Simulation summary

orthorhombic Bi₂O₂S [Pnma, No. 62] by r²SCAN+rVV10 => total spin moment per formula unit 0.00 μB
tetragonal NaZnP [P4/nmm, No. 129] by r²SCAN => net magnetic moment per formula unit 0.00 μB
trigonal RuCo₂ [P3̄m1, No. 164] by PW91 (remark: not the ground state) => magnetic moment per formula unit 2.59 μB
tetragonal CoAl₂Se₄ [P4̄2m, No. 111] by r²SCAN+rVV10 => total magnetic moment per formula unit 0.00 μB
tetragonal CsCuF₃ [P4/mbm, No. 127] by HSE06 (remark: other calculations of this phase find no net moment) => total magnetic moment per formula unit 1.0 μB
orthorhombic Ce₂PtGa [Amm2, No. 38] by r²SCAN => net magnetic moment per formula unit 0.00 μB
Sn2GeO4 [P21] by r²SCAN+rVV10 => net moment per formula unit 0.00 μB
tetragonal Rb₂GeBr₄ [I4/mmm, No. 139] by r²SCAN => total spin moment 0.00 μB/formula unit
monoclinic LaAsO₃ [P2₁/m, No. 11] by r²SCAN => net magnetic moment 0.00 μB per formula unit
Y2AuS [Cmcm] by r²SCAN => net moment 0.00 μB/formula unit
hexagonal Re₂Os₂P [P6₃/mmc, No. 194] by PBE => magnetic moment 0.00 μB per formula unit
Tl4HgVO5 [Cmcm] by PBE+U => magnetic moment 0.00 μB/formula unit
hexagonal Mn₂Si [P6̄2m, No. 189] by r²SCAN => net moment per formula unit 5.99 μB
BeS [Imm2] by r²SCAN => total magnetic moment 0.00 μB per formula unit
orthorhombic Ba₂CuGeSi₂ [Fmmm, No. 69] by r²SCAN => net magnetic moment per formula unit 0.00 μB
Ag2CuRhO4 [P2/m] by r²SCAN+U => magnetic moment per formula unit 0.00 μB
rhombohedral Li₃Ge [R3̄m, No. 166] by r²SCAN => magnetic moment 0.00 μB/formula unit
trigonal Sc₂Ti₅Ge₂N₁₀ [P3̄m1, No. 164] by r²SCAN+rVV10 => total spin moment 0.00 μB/formula unit
tetragonal Co₃Sn₂ [P4/mmm, No. 123] by r²SCAN (remark: doubtful; another spin order may be lower) => net magnetic moment 3.98 μB per formula unit
triclinic Ag₉AlS₆ [P1, No. 1] by r²SCAN => magnetic moment per formula unit 0.00 μB
rhombohedral Cr₂Fe₃Ge₂ [R3m, No. 160] by PBE => net moment 2.00 μB/formula unit
hexagonal VSe [P6₃/mmc, No. 194] by PW91 (remark: other calculations of this phase find no net moment) => total spin moment per formula unit 1.97 μB
triclinic Mn₂RuIr₆ [P1̄, No. 2] by r²SCAN => total spin moment 0.00 μB/formula unit
monoclinic Ca₄HgO₅ [C2, No. 5] by r²SCAN => total magnetic moment 0.00 μB/formula unit
tetragonal CuZnGaS₃ [I4̄2d, No. 122] by HSE06 => magnetic moment per formula unit 0.00 μB
orthorhombic ScRh₃Si₂ [Imma, No. 74] by r²SCAN => total magnetic moment 0.00 μB per formula unit
tetragonal ScHf₂TiGe₂ [P4̄m2, No. 115] by r²SCAN => magnetic moment per formula unit 0.00 μB
Ba6PSe4 [Cmcm] by r²SCAN+rVV10 => net magnetic moment per formula unit 0.94 μB
rock-salt NiO by WC (remark: not the ground state; doubtful) => magnetic moment 1.68 μB per formula unit
Na6PdI8 [I4/mmm] by r²SCAN+rVV10 => net magnetic moment 0.00 μB/formula unit
orthorhombic Mg₄ZnO₅ [Cmc2₁, No. 36] by HSE06 => total spin moment 0.00 μB/formula unit
FeCoNi [I4mm] by PBEsol => magnetic moment 4.73 μB per formula unit